{"compound": "CaLaY2Fe", "space_group": "P4/mmm", "method": "r²SCAN", "unit cell volume (Z = 1) [Å³]": 163.4}
{"compound": "rhombohedral Be5SSe4", "space_group": "R3m, #160", "method": "r²SCAN", "conventional cell volume (hexagonal axes, 30 atoms) [Å³]": 498.9}
{"compound": "orthorhombic MgZn2O3", "space_group": "C222, #21", "method": "SevenNet-0 (machine-learned potential)", "unit cell volume [Å³]": 297.4, "number of atoms in the cell": 24}
{"compound": "Zn3Al5", "space_group": "P2/m", "method": "PBEsol", "unit cell volume (8 atoms) [Å³]": 124.8, "volume per atom [Å³]": 15.60}
{"compound": "rhombohedral Li2TeBr6", "space_group": "R-3, #148", "method": "LDA", "volume of the conventional unit cell (hexagonal axes, 27 atoms) [Å³]": 654.5}
{"compound": "tetragonal Li3CuO3", "space_group": "P4_2/mnm, #136", "method": "r2SCAN+U", "unit-cell volume [Å³]": 267.4, "number of atoms in the cell": 28}
{"compound": "monoclinic SrMoF7", "space_group": "P2_1, #4", "method": "r2SCAN+U", "cell volume [Å³]": 232.6, "number of atoms in the cell": 18}
{"compound": "monoclinic BiSbTe3", "space_group": "P2/m, #10", "method": "PET-OMat-S+D3(BJ) (machine-learned potential)", "cell volume [Å³]": 329.8, "number of atoms in the cell": 10}
{"compound": "α-Bi2O3", "space_group": "P21/c", "method": "PBE+D3", "conventional cell volume (20 atoms) [Å³]": 330.0}
{"compound": "Sr3CdZn5O9", "space_group": "Cc", "method": "PBEsol", "unit-cell volume (72 atoms) [Å³]": 1043}
{"compound": "LaRhSb", "space_group": "Pnma", "method": "r²SCAN", "volume of the unit cell [Å³]": 282.4, "number of atoms in the cell": 12, "volume per atom [Å³]": 23.53}
{"compound": "monoclinic HfO2", "space_group": "P21/c", "method": "r²SCAN", "volume of the unit cell [Å³]": 138.4, "number of formula units Z": 4}
{"compound": "tetragonal Mg3ZnO4", "space_group": "P4/nmm, #129", "method": "PET-OMAD-S (machine-learned potential)", "cell volume (16 atoms) [Å³]": 151.5}
{"compound": "tetragonal LiBeAs", "space_group": "P4/nmm, #129", "method": "r²SCAN", "cell volume (Z = 2) [Å³]": 86.52}
{"compound": "tetragonal Ba2PbZrO6", "space_group": "P4/mmm, #123", "method": "PBEsol", "cell volume V [Å³]": 153.3, "number of formula units Z": 1}
{"compound": "trigonal InGa2PSb2", "space_group": "P3m1, #156", "method": "PET-MAD-S 1.6 (machine-learned potential)", "unit-cell volume [Å³]": 167.2, "number of formula units Z": 1, "volume per atom [Å³]": 27.87}
{"compound": "NaGaTe2", "space_group": "Cmc21", "method": "r²SCAN", "unit-cell volume (Z = 4) [Å³]": 516.6}
{"compound": "trigonal Co2Si3", "space_group": "P-3m1, #164", "method": "PBEsol", "volume of the unit cell [Å³]": 58.03, "number of formula units Z": 1, "volume per atom [Å³]": 11.61}
{"compound": "hexagonal Nb2AlN", "space_group": "P6_3/mmc, #194", "method": "r2SCAN-L", "cell volume [Å³]": 111.6, "number of formula units Z": 2}
{"compound": "orthorhombic AuCdSi8", "space_group": "Cmmm, #65", "method": "PBEsol", "volume of the unit cell (20 atoms) [Å³]": 359.3}
{"compound": "tetragonal MgYPtGe2", "space_group": "I-4m2, #119", "method": "WC", "volume of the conventional unit cell (10 atoms) [Å³]": 186.5, "volume per atom [Å³]": 18.65}
{"compound": "orthorhombic ScPt2Al", "space_group": "Pmmm, #47", "method": "r²SCAN", "volume of the conventional unit cell [Å³]": 63.32, "number of formula units Z": 1}
{"compound": "BaGa4", "space_group": "I4/mmm", "method": "r²SCAN", "volume of the conventional unit cell (Z = 2) [Å³]": 223.5, "volume per atom [Å³]": 22.35}
{"compound": "PdPtCd4Mg2", "space_group": "Pmm2", "method": "PET-OMAD-S (machine-learned potential)", "unit cell volume (Z = 1) [Å³]": 142.3}
{"compound": "cubic Ag3TaSe4", "space_group": "P-43m, #215", "method": "r2SCAN+rVV10", "conventional cell volume [Å³]": 232.8, "number of atoms in the cell": 8, "volume per atom [Å³]": 29.10}
{"compound": "orthorhombic AuAlSSe", "space_group": "Pmm2, #25", "method": "PET-OMat-S+D3(BJ) (machine-learned potential)", "unit cell volume (Z = 1) [Å³]": 82.74}
{"compound": "tetragonal CsICl4", "space_group": "I4/mcm, #140", "method": "PBE", "unit cell volume [Å³]": 988.6, "number of atoms in the cell": 24}
{"compound": "monoclinic B3AlN2As2", "space_group": "Pm, #6", "method": "PET-MAD-S 1.6 (machine-learned potential)", "cell volume V [Å³]": 87.87, "number of atoms in the cell": 8}
{"compound": "tetragonal PbZn3Te4", "space_group": "I-42m, #121", "method": "PET-OMAD-S+D3(BJ) (machine-learned potential)", "cell volume V (Z = 2) [Å³]": 494.4}
{"compound": "corundum-type Ti2O3", "space_group": "R-3c", "method": "PET-OMat-S (machine-learned potential)", "cell volume V (hexagonal axes) [Å³]": 317.6, "number of formula units Z": 6}
{"compound": "orthorhombic AgCuO2", "space_group": "Pmmm, #47", "method": "rMS-RPBEl", "conventional cell volume [Å³]": 53.06, "number of atoms in the cell": 4}
{"compound": "Ba2CaTe3", "space_group": "P-3m1", "method": "LDA", "cell volume (Z = 1) [Å³]": 221.7, "volume per atom [Å³]": 36.94}